{"formula": "orthorhombic ZrSnGe", "sg": "Immm, orthorhombic", "xc": "r²SCAN", "cell volume [Å³]": 3530, "number of atoms in the cell": 156}